Calculated properties

ScV2Al4 [I4/mmm] was studied in PBEsol+DMFT, where its Sommerfeld constant equals 10.290 mJ/(mol K²).

Within PBEsol+DMFT, Mo2WGe2 [P4/mbm] is found to have a Sommerfeld constant of 10.865 mJ/(mol K²).

Within PBEsol+DMFT, V2TiSi2C5 [P3m1] (-0.5% biaxial strain in the (0001) plane) is found to have a Sommerfeld constant of 12.82 mJ/(mol K²).

The (001) surface of Mo3IrPt2 [P2/m] (t_film = 13.3 Å) was studied in PBEsol+DMFT, where its Sommerfeld constant equals 11.286 mJ/(mol K²).